First-principles data

La2ZnTi3O10 (space group I-4m2) by G0W0@r2SCAN (with r2SCAN's spin-orbit coupling added) => calculated lowest direct energy gap at the G0W0 level including spin–orbit interaction 4.27 eV, calculated energy of the minimum direct gap above E_g in G₀W₀ with SO coupling 0.25 eV
orthorhombic Cu2GeSe3, (010) surface, terminated by CuSe over GeSe by r²SCAN => surface energy γ 0.33 J m⁻²
MgCu4Sn (space group F-43m) by r²SCAN => current spin polarization P (majority minus minority) 0.00 %, smallest unscreened plasma frequency for any polarisation direction 4.27 eV, maximum plasma frequency over all directions 4.27 eV, resistivity–MFP product 23.3 10⁻¹⁶ Ω m², resistivity times electron mean free path along the axis where the product is smallest 23.3 10⁻¹⁶ Ω m², resistivity × electron MFP, worst axis 23.3 10⁻¹⁶ Ω m²
Ca2Bi2O2S3 (space group C2/m, no. 12), holes in the valence band by r2SCAN+SOC => largest ratio of power factor to scattering time at 300 K with a thermopower of at least 100 μV/K in magnitude 4.8 ×10¹⁰ W/(m K² s), largest ratio of power factor to scattering time at 600 K with a thermopower of at least 100 μV/K in magnitude 15 ×10¹⁰ W/(m K² s)
SrNi2S3 (space group P4_12_12, no. 92) by r²SCAN => electron effective mass 1.20 m₀
La4Zn2Al (space group R-3m, no. 166) by HISS => calculated VBM–CBM gap 0.00 eV
NaLa2GaS5 (space group Cmc2_1, no. 36) by r2SCAN shifted to the HSE06 gap => calculated onset energy in excess of the band gap E_g 0.39 eV, energy at which direct absorption first reaches 10 per micrometre 3.70 eV, absorption coefficient at 589 nm from direct transitions 0.00 per μm, ideal solar cell efficiency for a 0.5 μm thick absorber with direct absorption only 11.0 %
KNaNpBr6 (space group P-31c, no. 163) by r2SCAN+U => principal component of the electric field gradient at the potassium site -0.115 ×10²¹ V/m², η_Q(K) 0.00, K quadrupolar coupling constant C_Q (absolute value) 0.167 MHz, highest nuclear quadrupole resonance frequency of potassium 0.084 MHz, principal component of the electric field gradient at the sodium site 0.104 ×10²¹ V/m², η_Q(Na) 0.00
wurtzite AlN, N_{i}–O_{N} pair by HSE (remark: O_N–N_i(+3) is lower with its parts further apart; the host may rearrange around O_N–N_i(+3); O_N–N_i(+2) is lower with its parts further apart; the host may rearrange around O_N–N_i(+2)) => ε(3+/2+) − E_v 0.13 eV, E_c − ε(3+/2+) 5.47 eV
Ti8Si (space group I4/mmm, no. 139) by r²SCAN => width of the hyperbolic frequency range 0.00 eV, ⟨ε_2^inter⟩ (800–2500 nm) 52
cubic Y2O3, Al_{Y}–Al_{Y} pair by r²SCAN (remark: the host may rearrange around Al_Y–Al_Y(+2)) => binding energy (Al_{Y}^• + Al_{Y}^• → (Al_{Y}–Al_{Y})^••, energy cost of separating the pair) 0.62 eV
delafossite LuAgO2 (space group R-3m) by r²SCAN => lattice contribution to the thermal conductivity at 300 K, maximized over direction (Boltzmann equation, r2SCAN functional) 14.58 W/(m K), increase in κ_L from natural abundance to isotopically pure at 300 K in r2SCAN 0.43 %
C17H17N3OS (space group P-1, no. 2) by r2SCAN+rVV10 => electron effective mass at 12° from the c axis 3.9 m₀, effective mass m_n* for electrons 11° away from the a axis 7.8 m₀, electron effective mass at 11° from the normal to the ac plane 12 m₀
amorphous Zn61Hf24Mg15 oxide by r2SCAN+rVV10 (remark: a learned potential made the glass) => density ρ 6.381 g/cm3, modulus of elasticity 105.456 GPa, average cation coordination number 4.657, average bond distance 2.021 angstrom, energy of formation from the elements -2.390 eV atom⁻¹
Y4N2SeS2 (space group C2/m, no. 12) by r²SCAN => hole effective mass m_h* at 9° from the (001) normal 0.31 m₀, m_h* along b 1.3 m₀, m_h at 9° to [100] 2.9 m₀
LiNpBr6 (space group R-3) by r2SCAN+rVV10 shifted to the HSE06 gap => long-wavelength index of refraction 2.18, high-frequency relative permittivity 4.74, index of refraction n for 589 nm light 2.53, double refraction at long wavelengths 0.023, refractive-index anisotropy at 589 nm 0.111, energy at which direct absorption first reaches 1 per micrometre 2.01 eV
ScGaAl2S6 (space group C2/c) by r²SCAN => Al a-axis RMS displacement at 298 K 0.091 angstrom, root-mean-square displacement of aluminum atoms along b at 298 K 0.096 angstrom, √⟨u_c²⟩ of Al at 298 K 0.090 angstrom, S a-axis RMS displacement at 298 K 0.108 angstrom, root-mean-square displacement of sulfur atoms along b at 298 K 0.100 angstrom, √⟨u_c²⟩ of S at 298 K 0.091 angstrom
AuGa2 (space group Fm-3m, no. 225), (110) surface, terminated by a half layer of AuGa2 over AuGa2 by r²SCAN => WF 4.41 eV
CsKNi2Cl8 (space group R-3) by r2SCAN+U+rVV10 => in-plane (ab) electron effective mass 14 m₀, m_e* along c 34 m₀
ZnTeO3 (space group Pbca) by r²SCAN => distance to the convex hull 0.0 meV/atom, atomization energy per atom 3.78 eV atom⁻¹, density ρ 5.56 g/cm3, formation energy E_f calculated with spin–orbit coupling (SOC) -1.316 eV atom⁻¹ [expt.: density 5.31 g/cm³ (experimental, not X-ray density), formation enthalpy -717.4 kJ/mol, or -1.487 eV/atom (crystalline)]
CsBa(CO3)2 (space group C2/c, no. 15) by r²SCAN => ρλ along the worst axis 181 ×10⁻¹⁶ Ω m², current spin polarisation P -100 %
USbSe (space group P4/nmm, no. 129) by r2SCAN+rVV10 => principal component of the electric field gradient at the antimony site -37.9 ×10²¹ V/m², η_Q(Sb) 0.00, Sb quadrupolar coupling constant C_Q (absolute value) 497 MHz, highest nuclear quadrupole resonance frequency of antimony 149 MHz, principal component of the electric field gradient at the selenium site -4.95 ×10²¹ V/m², η_Q(Se) 0.00
CaRu2O5 (space group Cmcm, no. 63) by r²SCAN => ΔH_f -1.64 eV atom⁻¹
LaNi3Zn9 (space group C2/m, no. 12) by r²SCAN => unscreened Drude plasma frequency ħω_p 3.98 eV, minimum Drude plasma frequency over polarization directions 3.57 eV, first (lowest) plasmon energy 12.97 eV, Q_LSP (−ε′/ε″) at 633 nm 0.18, solar absorptance α_s (opaque) 35 %, daylight transmittance of a 10 nm film 22 %